Q: What does r2SCAN meta-GGA give for intermetallic ZrCoZnIn in F4̄3m, No. 216?
A: The Zr-4d N(E_F) per eV per Zr atom is 0.24, the Co-3d N(E_F) per eV per Co atom is 0.55, the Zn-3d N(E_F) per eV per Zn atom is 0.007, the In-5s N(E_F) per eV per In atom is 0.005 and the In-5p N(E_F) per eV per In atom is 0.087.

Task: estimate the r2SCAN+rVV10 result for I4/mmm In(101) on I41/a BaWO4(101), fit 3 (remark: this method failed a lab check: work of separation).
Answer: work of separation 0.378 J m-2

Task: estimate the HSE06 hybrid DFT result for intermetallic Ti₄NbW₃Cu₄ in P1̄, No. 2.
Answer: atomic volume 14.9 Å³/atom

Task: estimate the r2SCAN+rVV10 with HSE06 band edges result for S vacancy in Ag2In2SeS3 in C2 (site 2b at 0 0.25 0.5) (remark: further charges may be stable).
Answer: (+2/0) thermodynamic transition level above the valence band edge 0.19 eV and (+2/0) thermodynamic transition level below the conduction band edge 1.15 eV

Task: estimate the r2SCAN meta-GGA result for strontium scandium gallium sulfide (Sr₂ScGaS₅) in Cmc2₁, No. 36 (at 600 K).
Answer: phonon frequency below which 50% of the heat is carried for a grain size of 100 nm 60 cm-1 and phonon frequency below which 90% of the heat is carried for a grain size of 100 nm 167 cm-1

Task: estimate the r2SCAN meta-GGA result for intermetallic Ca₂CuGa₆ in P3̄m1, No. 164.
Answer: absorptive part of the interband relative permittivity at 0.5 eV 96, absorptive part of the interband relative permittivity at 0.75 eV 70, absorptive part of the interband relative permittivity at 1 eV 56, absorptive part of the interband relative permittivity at 1.25 eV 41, absorptive part of the interband relative permittivity at 1.5 eV 31 and absorptive part of the interband relative permittivity at 2 eV 18

Q: What does r2SCAN meta-GGA give for intermetallic Ti₅Cu₈Ga₃ in Pmmm, No. 47?
A: The incompressibility is 145 GPa.

Task: estimate the DFT-LDA result for antiperovskite Sr3SnO in Pm-3m (+2.4% biaxial strain in the (001) plane).
Answer: wavenumber of the lowest-lying optical phonon at the Brillouin zone centre (negative if imaginary) 75.79 cm-1

Q: What does r2SCAN+rVV10 give for Fd-3m ZnAl2O4(110) on P-4m2 Ga2AsP(100) [zincblende (110)]?
A: The work of separation is 1.24 J m-2, the shortest film–substrate distance is 1.92 Å and the interfacial dipole is -0.157 eV.

Q: What does r2SCAN meta-GGA give for yttrium rhenium boride (YReB₂) in Pnma, No. 62?
A: The atomic volume is 12.6 Å³/atom.

Task: estimate the r2SCAN+U shifted to the HSE06 gap result for In₂NiGeO₆ in R3, No. 146.
Answer: static refractive index n(0) 2.01, high-frequency dielectric constant 4.03, index of refraction at 589 nm 2.05, zero-frequency electronic birefringence Δn(0) 0.044, optical birefringence at 589 nm 0.045 and constringence 30

Task: estimate the r2SCAN meta-GGA result for Al₃Cu₂NiScY₂ in Amm2, No. 38.
Answer: volume-normalised absorption cross-section of a small spherical particle in water over 400–700 nm 17 μm²/μm³ and volume-normalised absorption cross-section of a small spherical particle in water over 700–1350 nm 6.5 μm²/μm³

Q: What does HSE06 hybrid DFT give for TaP2 in P-1?
A: The atomic volume is 15.7 Å³/atom.

Q: What does HISS give for the (100) surface of Na2SrCoO4 in I-4 (14.2 Å film)?
A: The E_vac − E_VBM is 7.12 eV.

Q: What does r2SCAN meta-GGA give for magnesium titanium cobalt boride (Mg₂TiCo₅B₂) in P4/mbm, No. 127?
A: The Ti-3d N(E_F) per eV per Ti atom is 0.32, the Co-3d N(E_F) per eV per Co atom is 0.41 and the B-2p N(E_F) per eV per B atom is 0.15.

Task: estimate the HSE06 hybrid DFT result for cobalt platinum germanide (CoPtGe) in F4̄3m, No. 216 (on the lattice of RhPtGe).
Answer: DOS within ~0.2 eV of E_F 0.405 states/eV per atom, spin polarisation near the Fermi level -11.69 % and largest local spin magnetic moment μ_spin 1.769 μ_B